crystal & symmetry & theory & result \\
\hline
Ga$_2$InNi$_9$ & P4/mmm, #123 & r2SCAN & hull distance 28 meV atom⁻¹; cohesive energy E$_c$ 4.36 eV per atom; N(E$_F$) 0.57 per eV per atom; unrenormalized Sommerfeld coefficient γ$_0$ 16.1 mJ/(mol K²); mass density 9.33 g cm⁻³ \\
Zn$_5$Dy & P6/mmm, #191 & r2SCAN & hull distance 0.0 meV atom⁻¹; N(E$_F$) 0.29 per eV per atom; unrenormalized Sommerfeld coefficient γ$_0$ 4.14 mJ/(mol K²); mass density 8.23 g cm⁻³ \\
SnY$_3$Te$_2$ & C2/c, #15 & r2SCAN+rVV10 & hull distance 0.0 meV atom⁻¹; cohesive energy E$_c$ 5.01 eV per atom; N(E$_F$) 0.31 per eV per atom; unrenormalized Sommerfeld coefficient γ$_0$ 4.44 mJ/(mol K²); mass density 6.02 g cm⁻³; formation energy with SOC -1.422 eV per atom \\
Zn$_3$Au$_4$Mg$_2$ & C2/m, #12 & r2SCAN & hull distance 38 meV atom⁻¹; cohesive energy E$_c$ 2.75 eV per atom; N(E$_F$) 0.25 per eV per atom; unrenormalized Sommerfeld coefficient γ$_0$ 5.31 mJ/(mol K²); mass density 11.67 g cm⁻³; formation energy with SOC -0.367 eV per atom \\
L12 Ni$_3$Fe & - & r2SCAN & hull distance 0.0 meV atom⁻¹; cohesive energy E$_c$ 4.79 eV per atom; N(E$_F$) 0.61 per eV per atom; unrenormalized Sommerfeld coefficient γ$_0$ 5.72 mJ/(mol K²); mass density 8.87 g cm⁻³ \\
SnAg$_5$Sc$_6$ & Immm, #71 & r2SCAN & hull distance 31 meV atom⁻¹; cohesive energy E$_c$ 3.83 eV per atom; N(E$_F$) 0.71 per eV per atom; unrenormalized Sommerfeld coefficient γ$_0$ 20.0 mJ/(mol K²); mass density 6.30 g cm⁻³; formation energy with SOC -0.350 eV per atom \\
Mg4NiAu3 & P4/mmm & r2SCAN & hull distance 40 meV atom⁻¹; cohesive energy E$_c$ 3.19 eV per atom; N(E$_F$) 0.32 per eV per atom; unrenormalized Sommerfeld coefficient γ$_0$ 6.00 mJ/(mol K²); mass density 9.36 g cm⁻³; formation energy with SOC -0.477 eV per atom \\
TaAuZn2 & P4/mmm & r2SCAN & hull distance 74 meV atom⁻¹; cohesive energy E$_c$ 3.70 eV per atom; N(E$_F$) 0.28 per eV per atom; unrenormalized Sommerfeld coefficient γ$_0$ 2.64 mJ/(mol K²); mass density 13.46 g cm⁻³; formation energy with SOC -0.121 eV per atom \\